compound; symmetry; method; remark; magnetic moment [μB per formula unit]
TiMnFe2Ir2Al2; P-4m2; mBEEF; another spin order may be lower; 7.13
CrAl8; I4/mmm; DFT-LDA; -; 2.20
NaMnAs; P4/nmm; DFT (PBE); -; 0.00
Heusler FeCo2Ga; -; SCAN; -; 5.08
Sr2Ga2O5; Pbam; r2SCAN meta-GGA; -; 0.00
Fr2MoCuI6; Fm-3m; mBJ; not the ground state; 3.0
CuCo5; P-62m; HSE06 hybrid DFT; another spin order may be lower; 9.71
Mn2VAl3; P4/mmm; DFT (PBEsol); another spin order may be lower; 4.92
Co4PtGa5; P4/m; r2SCAN meta-GGA; -; 0.00
BaAcC4; C2/m; r2SCAN meta-GGA; -; 0.00
Mg16FeAl12; R3m; r2SCAN meta-GGA; -; 2.55
clinopyroxene CaMnSi2O6; -; HSE06 hybrid DFT; -; 0.00
Ti2ReB2; P4/mbm; r2SCAN meta-GGA; -; 0.00
skippenite (Bi2TeSe2); R-3m; r2SCAN+D4; -; 0.00
NbNTe; Pmmn; r2SCAN meta-GGA; -; 0.00
Fe7Pt2Ni5; P4/mmm; DFT-LDA; another spin order may be lower; 21.60
NiP2; Pnnm; r2SCAN meta-GGA; -; 0.00
ZnBeTe2; I-42d; HSE06 hybrid DFT; -; 0.00
Mg2TiAu3; P4/mmm; HSE06 hybrid DFT; other calculations of this phase find no net moment; 1.32
BeScGaS4; Pnma; r2SCANh; -; 0.00
SrLaON; I41md; r2SCAN+rVV10; -; 0.00
UAl4; Imma; r2SCAN meta-GGA; -; 0.00
Rb2LiAlCl6; Fm-3m; r2SCAN+rVV10; -; 0.00
LiCaPO4; P63; r2SCAN meta-GGA; -; 0.00
Fr3AuSn4; P-4m2; r2SCAN meta-GGA; -; 0.00
TiCo4Au; F-43m; r2SCAN meta-GGA; doubtful; 5.93
ScAuSi; P-6m2; r2SCAN+rVV10; -; 0.00
Pd2Tl; Pnma; r2SCAN meta-GGA; -; 0.00
Fe2Te; P-3m1; HSE06+D3(BJ); -; 5.98
BaEu2ZnO5; Pnma; r2SCANh; in its own antiferromagnetic order; 0.00
ZrV2; P63/mmc; r2SCAN meta-GGA; -; 1.01
ZrNbRu2As2; P-4m2; DFT (PBEsol); -; 0.00